Calculated properties

DFT (PBE) gives ordered Hf0.5Ti0.5N (I4_1/amd) a mean atomic volume of 11 Å³ per atom.
SevenNet-0 (machine-learned potential) gives Y4Bi2NbSbO14 (C2/m) a ΔHf of -2.6 eV per atom.
r2SCAN meta-GGA gives TaRe (Pm-3m) a density of 18.84 g/cc, a cohesive energy Ec of 8.26 eV per atom and a N(EF) of 0.207 per eV per atom.
DFT-LDA gives a sheet of 2H-WTe2 (P63/mmc) (3 layers) (remark: doubtful) a directionally averaged hole effective mass (harmonic mean) of 0.401 m_0.
r2SCAN meta-GGA gives LaB2C6 (Cmmm) a density of 3.53 g/cc, an energy relative to the most stable decomposition products of 77 meV atom⁻¹, a cohesive energy Ec of 7.10 eV per atom and a N(EF) of 0.25 per eV per atom.
DFT (PBEsol) predicts that InBN2 (P-4m2) (remark: doubtful) has an average high-frequency dielectric constant of 8.361 and a mean long-wavelength refractive index of 2.892.
r2SCAN meta-GGA predicts that NaLiMg2N2 (P2_1/m) has a density of 2.31 g/cc and a cohesive energy Ec of 3.19 eV per atom.
r2SCAN meta-GGA predicts that TbRe2SiC (Cmcm) has a mean atomic volume of 16 Å³ per atom.
DFT-LDA predicts that Ga3P2As (P3m1) (under uniaxial strain of +2.25% in the [0001] direction) has an a-axis lattice constant of 3.846 Å, a lattice constant c of 9.673 Å, a density of 4.637 g/cc, a mean nearest-neighbour distance of 2.365 Å, a minimum first-shell distance around As of 2.395 Å and a longest As–X distance (X = first-shell neighbor) of 2.455 Å.
r2SCAN+D4 predicts that ordered PBr0.5Cl3.5 (P2_1) has an energy relative to the most stable decomposition products of 48 meV atom⁻¹.
VASP (RPBE) predicts that the bimetallic Pt-on-Pd(111) system at an imposed strain ε = +1.5% has an εd − EF of -1.81 eV, a lowest second-layer exchange energy of -0.04 eV, an energy of adsorbed OH above the scaling-relation value of 0.34 eV and an oxygen reduction reaction (ORR) overpotential of 0.654 V.
MACE-MPA-0 (machine-learned potential) gives Ta2VTiC2 (P3m1) a mean atomic volume of 13 Å³ per atom.